Simulation summary

crystal, symmetry, theory, result
NaCrTe2, R-3m, PET-OMat-S (machine-learned potential), unit-cell volume (hexagonal axes) 377.9 Å³; number of atoms in the cell 12
Hf₃SrBa₂O₉, "P-3m1, trigonal", GGA-PBEsol, unit-cell volume (Z = 1) 212.0 Å³
NiCoB, "Ima2, orthorhombic", PET-OMat-S (machine-learned potential), unit-cell volume 104.2 Å³; number of formula units Z 4
NbP, "I4₁md, tetragonal", PET-OMat-S (machine-learned potential), unit-cell volume (Z = 4) 129.2 Å³
ScAgBa₂O₄, "P4/mmm, tetragonal", r²SCAN, unit-cell volume 142.9 Å³; number of atoms in the cell 8
L21 SnCuRh₂, -, GGA-PBEsol, unit-cell volume (16 atoms) 230.1 Å³
CeCuOS, P4/nmm, GGA-PBEsol, unit-cell volume (Z = 2) 122.7 Å³; volume per atom 15.33 Å³
AlTi₆Sb, "Pm-3, cubic", r²SCAN, unit-cell volume (Z = 1) 141.0 Å³
PaGaKCl₆, "P-31c, trigonal", r²SCAN+rVV10, unit-cell volume (18 atoms) 582.5 Å³
wurtzite HgS, "P6₃mc, hexagonal", PET-MAD-S 1.6 (machine-learned potential), unit-cell volume 104.7 Å³; number of atoms in the cell 4
willemite-II Si₃N₄, "I-43d, cubic", GGA-PBEsol, unit-cell volume 268.6 Å³; number of formula units Z 4
Ca3Al2As2P2, C2/c, r²SCAN, unit-cell volume (36 atoms) 832.0 Å³
PdNi₃Ir₄Ge₃Si₅, "Pm, monoclinic", PET-OMat-S (machine-learned potential), unit-cell volume 230.0 Å³; number of atoms in the cell 16; volume per atom 14.38 Å³
AuRb₃I₂, "Immm, orthorhombic", HSE, unit-cell volume 598.5 Å³; number of formula units Z 2; volume per atom 49.87 Å³
Al7Ge6Si3Te8, R3m, optB86b-vdW, "unit-cell volume (hexagonal axes, Z = 3) 2012 Å³"
Cu2Pt, Cmcm, PET-OMat-S (machine-learned potential), unit-cell volume 158.7 Å³; number of atoms in the cell 12
CeAgNa₂Br₈, "P-1, triclinic", r²SCAN+rVV10, unit-cell volume (Z = 1) 369.0 Å³; volume per atom 30.75 Å³
La₃Si₆N₁₁, "P4bm, tetragonal", r²SCAN, unit-cell volume (40 atoms) 504.4 Å³
ScCoTe, F-43m, GGA-PBEsol, unit-cell volume (12 atoms) 213.4 Å³; volume per atom 17.78 Å³
AlBiSe₃, "R-3c, rhombohedral", PET-MAD-S 1.6 (machine-learned potential), "unit-cell volume (hexagonal axes, 30 atoms) 713.1 Å³"
AgSO4, P-1, WC, unit-cell volume 162.2 Å³; number of atoms in the cell 12; volume per atom 13.52 Å³
wolframite-type InVO4, P2/c, BEEF-vdW, unit-cell volume (12 atoms) 138.4 Å³
Al₄As₂O₉, "Pbam, orthorhombic", r²SCAN+rVV10, unit-cell volume 334.5 Å³; number of atoms in the cell 30
Hg₂SeTe, "C2, monoclinic", Stillinger-Weber (force field), unit-cell volume 986.7 Å³; number of formula units Z 8; volume per atom 30.83 Å³